With r²SCAN, we obtain for Li2SeO4·H2O (space group P2_1, #4) (remark: signs depend on the cell's orientation) a d14 coefficient of -3.0 pC/N, a d16 coefficient of 0.4 pC/N, a d21 coefficient of -1.5 pC/N, a d22 coefficient of -15.9 pC/N, a d23 coefficient of 2.6 pC/N and a d25 coefficient of -1.0 pC/N.
Calculations on lithium calcium germanate (space group I-42m, #121) with r²SCAN (remark: signs depend on the cell's orientation) yield a d14 coefficient of -9.7 pC/N and a d36 coefficient of -39.9 pC/N.
With r²SCAN, we obtain for Cd2Si2As3P (space group C2, #5) (remark: signs depend on the cell's orientation) a d34 coefficient of -1.0 pC/N and a d36 coefficient of -2.4 pC/N.
With r2SCAN+rVV10 and r2SCAN, we obtain for HgBeTe2 (space group I-42d, #122) (remark: signs depend on the cell's orientation) a d14 coefficient of 4.5 pC/N and a d36 coefficient of -2.7 pC/N.
Calculations on InTaO4 (space group Pnc2) with r²SCAN (remark: signs depend on the cell's orientation) yield a d15 coefficient of 7.6 pC/N, a d24 coefficient of 27.1 pC/N, a d31 coefficient of -2.0 pC/N, a d32 coefficient of -0.7 pC/N and a d33 coefficient of 6.4 pC/N.
With r2SCAN+rVV10 and r2SCAN, we obtain for TiP2Se6 (space group R3, #146) (remark: signs depend on the cell's orientation) a d11 coefficient of -0.1 pC/N, a d14 coefficient of 2.5 pC/N, a d15 coefficient of 4.6 pC/N, a d22 coefficient of 1.5 pC/N, a d31 coefficient of 0.0 pC/N and a d33 coefficient of -0.5 pC/N.
With r2SCAN+rVV10 and r2SCAN, we obtain for Ag2SiSe3 (space group Cmc2_1, #36) (remark: signs depend on the cell's orientation) a d15 coefficient of -11.2 pC/N, a d24 coefficient of -16.8 pC/N, a d31 coefficient of -7.5 pC/N, a d32 coefficient of 2.4 pC/N and a d33 coefficient of -0.4 pC/N.
With r2SCAN+rVV10 and r2SCAN, we obtain for InPSeS3 (space group P1) (remark: signs depend on the cell's orientation) a d11 coefficient of 1.5 pC/N, a d12 coefficient of 0.2 pC/N, a d13 coefficient of -1.4 pC/N, a d14 coefficient of -1.2 pC/N, a d15 coefficient of 0.4 pC/N and a d16 coefficient of 1.2 pC/N.